monoclinic BiCeO6Sr2 [P21/c, #14] by r2SCAN => interband ε2 (0.5 eV) 0.00, interband ε2 (0.75 eV) 0.00, interband ε2 (1 eV) 0.01, interband ε2 (1.25 eV) 0.18, interband ε2 (1.5 eV) 2.2, interband ε2 (2 eV) 5.2
tetragonal PbRu4Sc5 [P4/mmm, #123] by r2SCAN => interband ε2 (3 eV) 16, interband ε2 (5 eV) 11
tetragonal Al2IrNb [P4/mmm, #123] by r2SCAN => interband ε2 (3 eV) 15, interband ε2 (5 eV) 6.9
orthorhombic AuScY [Pnma, #62] by r2SCAN => interband ε2 (3 eV) 9.3, interband ε2 (5 eV) 5.5
monoclinic As2SbTeY4 [P2/m, #10] by r2SCAN+rVV10 => interband ε2 (0.5 eV) 2.5, interband ε2 (0.75 eV) 0.58, interband ε2 (1 eV) 0.57, interband ε2 (1.25 eV) 2.4, interband ε2 (1.5 eV) 5.3, interband ε2 (2 eV) 7.0
monoclinic AgCaSr [C2/m, #12] by r2SCAN => interband ε2 (3 eV) 2.9, interband ε2 (5 eV) 3.1
hexagonal Ga2LaNi3 [P6/mmm, #191] by r2SCAN => interband ε2 (0.5 eV) 52, interband ε2 (0.75 eV) 43, interband ε2 (1 eV) 32, interband ε2 (1.25 eV) 29, interband ε2 (1.5 eV) 25, interband ε2 (2 eV) 19
tetragonal Ca2Ge2Ir [P4/mbm, #127] by r2SCAN => interband ε2 (3 eV) 16, interband ε2 (5 eV) 8.7